DFT results

AgSnSbS4 in Imma, conduction electrons | r²SCAN+SOC (remark: The undoped crystal's own electrons and holes change the coefficient by 10 μV/K or more up to 10¹⁹ per cm³ at 300 K, up to 10²⁰ at 600 K and up to 10²⁰ at 900 K, and the second set's often at heavier doping and lower temperature too. Those values hang on the gap, and on giving electrons and holes the same relaxation time. r2SCAN usually makes a gap too narrow. HSE06 gives these bands a gap of 0.43 eV) | peak τ-scaled power factor σS²/τ at 300 K under the constraint abs(S) ≥ 100 μV K⁻¹: 3.1 ×10¹⁰ W/(m K² s) | peak τ-scaled power factor σS²/τ at 600 K under the constraint abs(S) ≥ 100 μV K⁻¹: 12 ×10¹⁰ W/(m K² s) | peak τ-scaled power factor σS²/τ at 900 K under the constraint abs(S) ≥ 100 μV K⁻¹: 21 ×10¹⁰ W/(m K² s)
La2O(CN2)2 in C2/c, hole transport | r²SCAN+SOC | max. power factor/τ (T = 300 K): 18 ×10¹⁰ W/(m K² s) | max. power factor/τ (T = 600 K): 35 ×10¹⁰ W/(m K² s) | max. power factor/τ (T = 900 K): 43 ×10¹⁰ W/(m K² s)
lanthanum niobate in P2/c, conduction electrons | HSE06+SOC | max. power factor/τ (T = 300 K): 10 ×10¹⁰ W/(m K² s) | max. power factor/τ (T = 600 K): 21 ×10¹⁰ W/(m K² s) | max. power factor/τ (T = 900 K): 26 ×10¹⁰ W/(m K² s)
La4PdO7 in C2/m, holes | r²SCAN+SOC (remark: The undoped crystal's own electrons and holes change the coefficient by 10 μV/K or more up to 10¹⁸ per cm³ at 600 K and up to 10²⁰ at 900 K, and the second set's often at heavier doping and lower temperature too. Those values, of which some even have their sign reversed, hang on the gap, and on giving electrons and holes the same relaxation time. r2SCAN usually makes a gap too narrow. HSE06 gives these bands a gap of 2.17 eV) | max. power factor/τ (T = 300 K): 14 ×10¹⁰ W/(m K² s) | max. power factor/τ (T = 600 K): 21 ×10¹⁰ W/(m K² s) | max. power factor/τ (T = 900 K): 26 ×10¹⁰ W/(m K² s)